r²SCAN+rVV10 with HSE06 band edges run on 2D heterostructure GaSe/PdSe2 (remark: this method failed a lab check: barrier for holes) finished: valence band offset of PdSe2 with respect to GaSe = 0.431 eV
r²SCAN run on BaMg2V2O8 [I4_1/acd] finished: electron–LO-phonon coupling constant αe = 7.37, average LO phonon energy = 47 meV